{"compound": "Sr2NdMn2O7", "space_group": "I4/mmm", "method": "r2SCAN", "remark": "4f moments left out; the magnetic order is undecided", "total magnetic moment per atom [μB per atom]": 0.58}
{"compound": "CaFeO2Cl", "space_group": "C2/m", "method": "r2SCAN+U", "total magnetic moment per atom [μB per atom]": 0.00}
{"compound": "BaBeGeO₄", "space_group": "P6₃, no. 173", "method": "r2SCAN", "total magnetic moment per atom [μB per atom]": 0.00}
{"compound": "Cu₃VZn₂", "space_group": "P4/mmm, no. 123", "method": "r2SCAN", "total magnetic moment per atom [μB per atom]": 0.00}
{"compound": "MnSe₂Te₂Zn₃", "space_group": "Cmm2, no. 35", "system": "at the lattice parameters of MnNi₃Te₂Se₂", "method": "PBEsol", "total magnetic moment per atom [μB per atom]": 0.62}
{"compound": "Co₂LaY", "space_group": "Pmc2₁, no. 26", "method": "r2SCAN", "total magnetic moment per atom [μB per atom]": 0.00}
{"compound": "As₄IrPt₃Sr₂", "space_group": "P-4m2, no. 115", "method": "r2SCAN", "total magnetic moment per atom [μB per atom]": 0.05}
{"compound": "B19 TiAu", "space_group": "Pmma", "system": "+0.5% biaxial strain in the (001) plane", "method": "MS-PBEl", "total magnetic moment per atom [μB per atom]": 0.55}
{"compound": "K3NaMn2Cl9", "space_group": "P-3m1", "method": "r2SCAN+U+rVV10", "total magnetic moment per atom [μB per atom]": 0.60}
{"compound": "MgS₁₀Sc₈Si", "space_group": "C2/m, no. 12", "method": "r2SCAN", "total magnetic moment per atom [μB per atom]": 0.00}
{"compound": "Ge₄Te₅", "space_group": "P-3m1, no. 164", "method": "r2SCAN", "total magnetic moment per atom [μB per atom]": 0.00}
{"compound": "BrCl₂V", "space_group": "P-1, no. 2", "method": "r2SCAN+U+rVV10", "total magnetic moment per atom [μB per atom]": 0.00}
{"compound": "ScIr2In", "space_group": "Fm-3m", "method": "r2SCAN", "total magnetic moment per atom [μB per atom]": 0.00}
{"compound": "O₃PbSn", "space_group": "R3c, no. 161", "method": "r2SCAN+rVV10", "total magnetic moment per atom [μB per atom]": 0.00}
{"compound": "Ag₂O₃Ti", "space_group": "P6₃, no. 173", "method": "r2SCAN+U", "total magnetic moment per atom [μB per atom]": 0.00}
{"compound": "CoCu₂Ni", "space_group": "P4/mmm, no. 123", "method": "HSE06", "total magnetic moment per atom [μB per atom]": 0.83}
{"compound": "Ba₂F₈In", "space_group": "C2/m, no. 12", "method": "r2SCAN", "total magnetic moment per atom [μB per atom]": 0.09}
{"compound": "Na2MgIrO4", "space_group": "P2/m", "method": "r2SCAN", "total magnetic moment per atom [μB per atom]": 0.12}
{"compound": "Fe₂MgO₆", "space_group": "P-31m, no. 162", "method": "r2SCAN", "total magnetic moment per atom [μB per atom]": 0.00}
{"compound": "LiMgGa10O16", "space_group": "C2221", "method": "PBEsol", "total magnetic moment per atom [μB per atom]": 0.00}
{"compound": "ordered AgGa₀.₅Al₀.₅Te₂", "space_group": "I-4, no. 82", "method": "HSE06", "total magnetic moment per atom [μB per atom]": 0.00}
{"compound": "CoGeLa₂O₆", "space_group": "P2₁/c, no. 14", "method": "r2SCAN+U", "total magnetic moment per atom [μB per atom]": 0.00}
{"compound": "Sr2Cd2SbAsF2", "space_group": "R3m", "method": "r2SCAN+rVV10", "total magnetic moment per atom [μB per atom]": 0.00}
{"compound": "ordered Hg₀.₅Zn₀.₅I₂", "space_group": "I-4, no. 82", "method": "LDA", "total magnetic moment per atom [μB per atom]": 0.00}
{"compound": "IrMn₄V₅", "space_group": "P4/mmm, no. 123", "method": "r2SCAN", "total magnetic moment per atom [μB per atom]": 0.01}
{"compound": "Co₅SiZr₃", "space_group": "P-3m1, no. 164", "method": "PBEsol", "total magnetic moment per atom [μB per atom]": 0.00}
{"compound": "ZnNiFeF6", "space_group": "P42nm", "method": "r2SCAN+U", "total magnetic moment per atom [μB per atom]": 0.22}
{"compound": "TaV2C2", "space_group": "P63/mmc", "system": "on the lattice of TaTi2C2", "method": "LDA", "total magnetic moment per atom [μB per atom]": 0.10}
{"compound": "Nb5Ge3", "space_group": "I4/mcm", "method": "PBE0", "total magnetic moment per atom [μB per atom]": 0.00}
{"compound": "U2Am3O10", "space_group": "C2/m", "method": "r2SCAN+U", "total magnetic moment per atom [μB per atom]": 1.27}
{"compound": "Rh₅Ta₄", "system": "(100)-oriented film, thickness ≈ 8 Å, indexed as {110} in the underlying cubic cell, Co substituted for the outermost Rh", "method": "r2SCAN", "remark": "doubtful", "total magnetic moment per atom [μB per atom]": 0.45}
{"compound": "F₆MnSnV", "space_group": "P-31c, no. 163", "method": "r2SCAN+U", "total magnetic moment per atom [μB per atom]": 0.22}